Calculated properties

HSE06 with spin-orbit coupling where it matters, averaged at 300 K, over all directions run on LaYTe3 (space group Pnma), carriers: holes finished: HSE06 mean hole effective mass mh* = 0.63 m0
HSE06 with spin-orbit coupling where it matters, averaged at 300 K, over all directions run on tetragonal Cd₂GeSiAs₄ (space group I4̄) finished: HSE06 mean hole effective mass mh* = 0.27 m0